DFT results

Q: What does r2SCAN+rVV10 give for Bi2S3 (space group C2/m)?
A: The mean net atomic charge of Bi from Bader analysis is 1.32 e and the mean net atomic charge of S from Bader analysis is -0.88 e.

Task: estimate the r²SCAN result for La2Ca4As3O2 (space group I4/mmm, No. 139).
Answer: mean net atomic charge of Ca from Bader analysis 1.43 e, mean net atomic charge of La from Bader analysis 1.62 e, mean net atomic charge of As from Bader analysis -2.01 e and mean net atomic charge of O from Bader analysis -1.48 e

Q: What does r2SCAN+rVV10 give for HgRa2Sb2 (space group Ibam, No. 72)?
A: The mean net atomic charge of Ra from Bader analysis is 1.35 e, the mean net atomic charge of Hg from Bader analysis is -0.32 e and the mean net atomic charge of Sb from Bader analysis is -1.19 e.

Q: What does r²SCAN give for Au2YGe2 (space group I4/mmm, No. 139)?
A: The mean net atomic charge of Y from Bader analysis is 1.77 e, the mean net atomic charge of Au from Bader analysis is -0.73 e and the mean net atomic charge of Ge from Bader analysis is -0.16 e.

Q: What does r2SCAN+U+rVV10 give for V2Cs3Br9 (space group P63/mmc, No. 194)?
A: The mean net atomic charge of Cs from Bader analysis is 0.85 e, the mean net atomic charge of V from Bader analysis is 1.62 e and the mean net atomic charge of Br from Bader analysis is -0.65 e.

Task: estimate the r2SCAN+rVV10 result for HfPbTl2Cl8 (space group P2/m, No. 10).
Answer: mean net atomic charge of Tl from Bader analysis 0.77 e, mean net atomic charge of Pb from Bader analysis 1.36 e, mean net atomic charge of Hf from Bader analysis 2.49 e and mean net atomic charge of Cl from Bader analysis -0.67 e

Q: What does r²SCAN give for ZrK2Ge2O7 (space group C2/c, No. 15)?
A: The mean net atomic charge of K from Bader analysis is 0.87 e, the mean net atomic charge of Zr from Bader analysis is 2.75 e, the mean net atomic charge of Ge from Bader analysis is 2.46 e and the mean net atomic charge of O from Bader analysis is -1.34 e.

Task: estimate the r2SCAN+rVV10 result for SnGa2LiBr5 (space group Cmc21, No. 36).
Answer: mean net atomic charge of Li from Bader analysis 0.89 e, mean net atomic charge of Ga from Bader analysis 0.67 e, mean net atomic charge of Sn from Bader analysis 1.17 e and mean net atomic charge of Br from Bader analysis -0.68 e

Task: estimate the r2SCAN+rVV10 result for Bi3Zn2Ca2 (space group C2/m, No. 12).
Answer: mean net atomic charge of Ca from Bader analysis 1.39 e, mean net atomic charge of Zn from Bader analysis 0.19 e and mean net atomic charge of Bi from Bader analysis -1.06 e

Q: What does r²SCAN give for ZnMgTh (space group P-62m, No. 189)?
A: The mean net atomic charge of Th from Bader analysis is 1.02 e, the mean net atomic charge of Mg from Bader analysis is 1.31 e and the mean net atomic charge of Zn from Bader analysis is -2.33 e.

Q: What does r²SCAN give for MoW2NbB4 (space group Amm2, No. 38)?
A: The mean net atomic charge of Nb from Bader analysis is 1.26 e, the mean net atomic charge of W from Bader analysis is 0.71 e, the mean net atomic charge of Mo from Bader analysis is 0.72 e and the mean net atomic charge of B from Bader analysis is -0.85 e.

Q: What does r²SCAN give for CsNO2 (space group P3121, No. 152)?
A: The mean net atomic charge of Cs from Bader analysis is 0.90 e, the mean net atomic charge of N from Bader analysis is 0.46 e and the mean net atomic charge of O from Bader analysis is -0.68 e.

Task: estimate the r²SCAN result for SrPd2Bi (space group Pna21).
Answer: mean net atomic charge of Sr from Bader analysis 1.40 e, mean net atomic charge of Pd from Bader analysis -0.64 e and mean net atomic charge of Bi from Bader analysis -0.13 e

Q: What does r2SCAN+rVV10 give for C (space group Immm, No. 71)?
A: The mean net atomic charge of C from Bader analysis is 0.00 e.

Task: estimate the r²SCAN result for In3Co2Sc3 (space group P-62m, No. 189).
Answer: mean net atomic charge of Sc from Bader analysis 1.46 e, mean net atomic charge of Co from Bader analysis -1.20 e and mean net atomic charge of In from Bader analysis -0.65 e

Task: estimate the r2SCAN+rVV10 result for La6As4P (space group Cmcm, No. 63).
Answer: mean net atomic charge of La from Bader analysis 1.49 e, mean net atomic charge of As from Bader analysis -1.76 e and mean net atomic charge of P from Bader analysis -1.88 e

Task: estimate the r2SCAN+rVV10 result for C15H15ClF3NO3S (space group P-1).
Answer: mean net atomic charge of C from Bader analysis 0.37 e, mean net atomic charge of H from Bader analysis 0.09 e, mean net atomic charge of O from Bader analysis -1.20 e, mean net atomic charge of N from Bader analysis -1.33 e, mean net atomic charge of S from Bader analysis 0.32 e and mean net atomic charge of Cl from Bader analysis -0.23 e

Task: estimate the r²SCAN result for ZnRh2Ni (space group I-4m2, No. 119).
Answer: mean net atomic charge of Ni from Bader analysis 0.08 e, mean net atomic charge of Rh from Bader analysis -0.27 e and mean net atomic charge of Zn from Bader analysis 0.45 e

Q: What does r2SCAN+U give for NiLiO2 (space group C2/m, No. 12)?
A: The mean net atomic charge of Li from Bader analysis is 0.90 e, the mean net atomic charge of Ni from Bader analysis is 1.43 e and the mean net atomic charge of O from Bader analysis is -1.17 e.

Q: What does r2SCAN+rVV10 give for CsIn4Cl5 (space group C2/m)?
A: The mean net atomic charge of Cs from Bader analysis is 0.85 e, the mean net atomic charge of In from Bader analysis is 0.77 e and the mean net atomic charge of Cl from Bader analysis is -0.79 e.

Q: What does r²SCAN give for GaAg2TlS4 (space group I-4, No. 82)?
A: The mean net atomic charge of Tl from Bader analysis is 0.95 e, the mean net atomic charge of Ag from Bader analysis is 0.44 e, the mean net atomic charge of Ga from Bader analysis is 1.32 e and the mean net atomic charge of S from Bader analysis is -0.79 e.

Task: estimate the r²SCAN result for InRhBa (space group C2/m, No. 12).
Answer: mean net atomic charge of Ba from Bader analysis 1.17 e, mean net atomic charge of Rh from Bader analysis -0.96 e and mean net atomic charge of In from Bader analysis -0.21 e

Q: What does r2SCAN+U give for MnSiO3 clinopyroxene?
A: The mean net atomic charge of Mn from Bader analysis is 1.56 e, the mean net atomic charge of Si from Bader analysis is 3.33 e and the mean net atomic charge of O from Bader analysis is -1.63 e.

Task: estimate the r2SCAN+rVV10 result for SnCs2Br5Cl (space group I4mm, No. 107).
Answer: mean net atomic charge of Cs from Bader analysis 0.86 e, mean net atomic charge of Sn from Bader analysis 1.85 e, mean net atomic charge of Br from Bader analysis -0.58 e and mean net atomic charge of Cl from Bader analysis -0.65 e